DFT results

Calculations on AgCoO6Te (space group Cc, No. 9) with r²SCAN+U yield an electron density of states mass of 3.6 m_e, an effective density of conduction states at 300 K of 1.7e+20 per cm³, a distance to the next conduction band of its spin of 0.68 eV, a hole mass of 1.9 m_e, a hole density of states mass of 4.4 m_e and an effective density of valence states at 300 K of 2.3e+20 per cm³.

With r²SCAN with HSE06 band edges, we obtain for interstitial In in In2AlN3 (space group Cmc21) (remark: further charges may be stable) a transition level above valence band (+3/+1) of 1.88 eV and a transition level below conduction band (+3/+1) of 0.18 eV.

With r²SCAN+SOC, we obtain for free carriers (electrons) in FeH8Mg2Na2 (space group Pbam, No. 55) a Seebeck coefficient at 600 K (doping 1e+18 per cm³) of -674 μV/K, a Seebeck coefficient at 600 K (doping 1e+19 per cm³) of -476 μV/K, a Seebeck coefficient at 600 K (doping 1e+20 per cm³) of -280 μV/K and a Seebeck coefficient at 600 K (doping 1e+21 per cm³) of -105 μV/K.

Calculations on Sr2PtO4 (space group I41/acd) with r²SCAN yield a mean Bader charge (Sr) of 1.60 e, a mean Bader charge (Pt) of 1.56 e and a mean Bader charge (O) of -1.19 e.

Calculations on Sc3ZnAl3Ge2 (space group P-62m) with r²SCAN yield a volume of 17.6 Å³/atom.

Calculations on Rb3TaS4 (space group Pnma) with r²SCAN+rVV10 yield a cohesive energy with spin-orbit coupling of 4.32 eV/atom.

Calculations on C4H6N2O (space group Fdd2, No. 43) with r²SCAN+rVV10 yield an energy above hull of 198 meV/atom, a cohesive energy of 4.63 eV/atom and a density of 1.42 g/cm³.

Calculations on monoclinic Cu2S3Si with r²SCAN+rVV10 yield a lattice thermal conductivity along a at 300 K by the Boltzmann equation in r2SCAN of 5.35 W/(m K), a lattice thermal conductivity along b at 300 K by the Boltzmann equation in r2SCAN of 4.62 W/(m K), a lattice thermal conductivity along c at 300 K by the Boltzmann equation in r2SCAN of 5.12 W/(m K), a free path beyond which half of the heat is carried at 300 K by the Boltzmann equation in r2SCAN of 137.1 nm, a mean lattice thermal conductivity with one isotope of each element at 300 K by the Boltzmann equation in r2SCAN of 4.99 W/(m K) and a share of the heat-carrying phonons' scattering that is by four-phonon collisions at 300 K by the Boltzmann equation in r2SCAN of 14.1 %. In experiments on it, the thermal conductivity is 1.2 W/(m K) (low-temperature allotrope, polycrystal, 298 K).

Calculations on K2N4NpPa (space group P2/m, No. 10) with r²SCAN yield a cohesive energy of 5.19 eV/atom, a density of 7.10 g/cm³ and a formation energy with spin-orbit coupling of -1.264 eV/atom.

With r²SCAN with HSE06 band edges, we obtain for a Nb_Th center in ekanite (Ca2O20Si8Th) a zero phonon line (electron capture at charge +1) of 3.72 eV, a relaxation energy (electron capture at charge +1) of 0.87 eV, a mean phonon energy (electron capture at charge +1) of 106 meV, a lower bound on the Huang Rhys factor (electron capture at charge +1) of 8.1, a classical barrier to nonradiative capture (electron capture at charge +1) of 2.35 eV and an emission peak if radiative (electron capture at charge +1) of 2.86 eV.

Calculations on Al2C2Hf3Ta (space group P3m1, No. 156) with r²SCAN yield a nearest neighbours (Ta–C) of 2.21 Å, a nearest neighbours (Hf–C) of 2.24 Å, a nearest neighbours (Ta–Al) of 2.88 Å and a nearest neighbours (Hf–Al) of 2.98 Å.

With r²SCAN+U, we obtain for manganese(IV) sulfate (space group R3, No. 146) a bulk modulus of 50 GPa.

Calculations on BaCuLuTe3 (space group Cmcm, No. 63) with B3PW91 yield a calculated smallest direct gap of 1.976 eV and a median energy of the optical transitions of 5.442 eV.

Calculations on La3Al2TiO9 (space group C2/m) with r²SCAN+U shifted to the HSE06 gap yield a calculated onset above band gap of 0.53 eV, a direct absorption at 589 nm of 3.1 per μm and an efficiency of an ideal solar cell 0.5 μm thick by direct absorption of 19.1 %.

With GGA-PBEsol, we obtain for an Y_Mg center in chalcopyrite magnesium silicon arsenide (space group I-42d, No. 122) (1 in 16) (remark: doubtful) a net spin moment of the cell of 0.495 μB and a largest spin moment on one atom of 0.095 μB.

With r²SCAN+rVV10, we obtain for amorphous Hf0.62Nb0.23Sc0.1Zr0.05O2.065 (remark: a learned potential made the glass; this method failed its lab check; its conductivities tend to be low) a Allen-Feldman thermal conductivity at 300 K of 0.836 W/(m K) and a thermal diffusivity at 300 K of 0.339 mm²/s.

Calculations on HfTiTa14 (space group Cmmm) with r²SCAN yield a field gradient Vzz (Hf) of 4.50 ×10²¹ V/m², a field gradient's asymmetry (Hf) of 0.02, a quadrupole coupling size (Hf) of 367 MHz, a highest NQR line (Hf) of 78.6 MHz, a field gradient Vzz (Ti) of 1.02 ×10²¹ V/m² and a field gradient's asymmetry (Ti) of 0.18.

With r²SCAN, we obtain for a neutral Va_O center in parsonsite (O10P2Pb2U) (site 2i at 0.36 0.36 0.89, O-rich) a unrelaxed formation energy of 4.09 eV and a change of net moment of 2 μB.

Calculations on NbRh (space group P4/mmm) (+1.6% biaxial strain in the (100) plane, other dimensions held) with HSE yield a lowest optical phonon at the zone centre (negative if imaginary) of 144.5 cm⁻¹.

Calculations on Au4Ti (space group I4/m, No. 87) (-2% biaxial strain in the (001) plane) with PBEsol+DMFT yield a largest lasting moment of a d shell in the paramagnet of 0.330 μB, a largest instantaneous moment of a d shell of 1.681 μB and a mass enhancement of the quasiparticles of 1.258.

Calculations on Ga16Ge8S7Te (114) (space group I-4, No. 82) with r²SCAN yield a surface energy of 0.69 J/m2.

Calculations on the GaP/AlP heterojunction, coherently strained to (110)-oriented GaP with HSE06+SOC yield an electron barrier from the first layer into the second of -0.609 eV, a hole barrier from the first layer into the second of 0.584 eV, a calculated first layer's gap of 2.218 eV and a calculated second layer's gap of 2.193 eV. When the interface of AlP with GaP (zincblende) is measured, the valence band offset is 0.55 eV (GaP's edge is the higher).

Calculations on Cd3S4Sn (space group P4/mmm, No. 123) with vdW-DF3-opt1 yield a volume of 20.9 Å³/atom.

Calculations on GeRhY2 (space group P21/m, No. 11) with r²SCAN yield a unscreened plasma energy of free electrons of 2.68 eV, a least unscreened plasma energy over polarisations of 2.21 eV, a lowest plasmon of 14.34 eV, a plasmonic quality −ε1/ε2 at 633 nm of 0.08, a sunlight absorbed by an opaque piece of 44 % and a daylight through a 10 nm film of 30 %.

Calculations on free carriers (electrons) in cesium tribromide (space group Pnma, No. 62) with r²SCAN+SOC (remark: The electrons are so heavy that they may hop rather than move in bands, which the calculation assumes) yield a highest power factor over relaxation time (300 K) of 5.2 ×10¹⁰ W/(m K² s), a highest power factor over relaxation time (600 K) of 4.1 ×10¹⁰ W/(m K² s) and a highest power factor over relaxation time (900 K) of 3.1 ×10¹⁰ W/(m K² s).

Calculations on Co3IrSi8 (space group Cmmm, No. 65) with LAK yield a calculated band gap of 0.00 eV.

With GGA-PBEsol, we obtain for yttrium sesquitelluride (100) (space group Fddd, No. 70) (8.6 Å film) a surface electron affinity of 4.20 eV.

Calculations on InTi2W (space group P4/mmm, No. 123) (+3% uniaxial strain along [110]) with GGA-PBEsol yield a density of states within about 0.2 eV of the Fermi level of 0.655 states/eV per atom, a mean Fermi velocity of 3.314 10⁵ m/s, an energy relative to the unstrained cell of 9.385 meV/atom and a uniaxial stress, positive in tension of 5.964 GPa.

Calculations on Br6Cs2KPu (space group Fm-3m, No. 225) with r²SCAN+rVV10 yield an energy above hull of 36 meV/atom, a cohesive energy of 3.51 eV/atom, a density of 4.17 g/cm³ and a formation energy with spin-orbit coupling of -1.989 eV/atom.

With r²SCAN, we obtain for Ni12TiZn3 (space group P4/mmm, No. 123) a states at the Fermi level per eV per atom of its element (Ti 3d) of 0.36, a states at the Fermi level per eV per atom of its element (Ni 3d) of 0.67 and a states at the Fermi level per eV per atom of its element (Zn 3d) of 0.022.

Calculations on Ni3Sb (space group Pm-3m, No. 221) with r²SCAN yield a mean Bader basin volume (Ni) of 11.3 Å³ and a mean Bader basin volume (Sb) of 16.3 Å³.

With r²SCAN, we obtain for CuLuSe2 (space group P2/m, No. 10) a formation energy of -1.35 eV/atom.